Simulation summary

1. bixbyite scandium sesquioxide, O vacancy defect next to a H interstitial: r2SCAN metastable (3+/2+) charge transition level above the VBM 2.49 eV
2. β-gallium sesquioxide (C2/m, No. 12), Al dopant on a Ga site next to a S dopant on an O site: HSE06 metastable (3+/2+) charge transition level above the VBM 0.59 eV, metastable (3+/2+) charge transition level below the CBM 3.60 eV, metastable (2+/1+) charge transition level above the VBM 2.04 eV, metastable (2+/1+) charge transition level below the CBM 2.15 eV, metastable (1+/0) charge transition level above the VBM 1.14 eV, metastable donor ionization energy (1+/0) 3.05 eV
3. beta-trisilicon tetranitride, C dopant on a Si site next to a C dopant on a Si site: r2SCAN (remark: C_Si–C_Si(-4) may not be converged) metastable (3-/4-) charge transition level above the VBM 3.10 eV
4. sinoite (disilicon dinitride oxide), Si vacancy defect next to a H interstitial: PBE0 (remark: the host may rearrange around v_Si–H_i(0); the host may rearrange around v_Si–H_i(-1); v_Si–H_i(0) may not be converged) metastable acceptor ionization energy (0/1-) 2.38 eV
5. quartz (silicon(IV) oxide) (P3221, No. 154), P dopant on a Si site: HSE06 metastable (1+/0) charge transition level above the VBM 6.40 eV, metastable donor ionization energy (1+/0) 1.39 eV, metastable acceptor ionization energy (0/1-) 5.66 eV, metastable (0/1-) charge transition level below the CBM 2.13 eV
6. hexagonal lanthanum sesquioxide (P-3m1, No. 164), Zr dopant on a La site next to a La vacancy defect: r2SCAN metastable (1-/2-) charge transition level above the VBM 0.40 eV
7. zircon-type hafnium(IV) silicate, Si on the Hf site next to Si on the Hf site: r2SCAN metastable acceptor ionization energy (0/1-) 3.31 eV, metastable (1-/2-) charge transition level above the VBM 3.25 eV
8. diamond cubic elemental silicon, substitutional Sn impurity next to interstitial Si: r2SCAN metastable (2+/1+) charge transition level above the VBM 0.47 eV, metastable (1+/0) charge transition level above the VBM 0.58 eV